Simulation summary

Tl2Cd13Te16 in P-4m2 by HSE => calculated band gap Eg 1.1 eV
wurtzite GaAs, Sn_Ga by DD-RSH-CAM => trap level Et − Ev (0/+) 1.52 eV, donor ionization energy (0/+) 0.00 eV; vs experimental value: GaAs (F-43m): defect level below the conduction band = 0.006 eV (for Sn, simple donor); GaAs (zincblende, F-43m): defect level below the conduction band = 0.006 eV (for Sn, donor)